With HSE06, we obtain for Sr4As2HBr (R-3m) a calculated electronic band gap of 2.17 eV. Calculations on ScGeSe3 (#148) with HSE06+D3 yield a calculated electronic band gap of 1.76 eV. Calculations on pyrochlore Nd2Sn2O7 with HSE06 (remark: 4f levels left out) yield a calculated electronic band gap of 4.44 eV. Measurements on it find a band gap of 3.5 eV (pyrochlore). With LDA, we obtain for CoPSe (P213) (on the lattice of RhPSe) a calculated electronic band gap of 0.66 eV. With PBEsol, we obtain for FePtCo2Pd8 (Pm) a calculated electronic band gap of 0.00 eV. Calculations on MgO (under uniaxial strain of +1.5% in the [111] direction) with HSE06 yield a calculated electronic band gap of 6.46 eV. In experiments on unstrained MgO (rock salt, Fm-3m), the band gap is 7.7 eV. Calculations on K2NaLiSe2 (#115) with HSE06 yield a calculated electronic band gap of 3.37 eV. With r2SCAN, we obtain for Zr3Pd4Sb4 (#121) a calculated electronic band gap of 0.82 eV.